| crystal | space group | method | volume of the unit cell (Z = 4) [Å³] | volume per atom [Å³] |
|---|---|---|---|---|
| BaScAuS3 | Cmcm, #63 | PET-MAD-S 1.6 (machine-learned potential) | 545.7 | 22.74 |